DFT results

When AuInSn in F-43m is calculated with r²SCAN, the lightness in the CIE L*a*b* color space is 90, the CIE a* is -5, the CIELAB yellow-blue coordinate b* is 8 and the chroma (C*ab) is 9.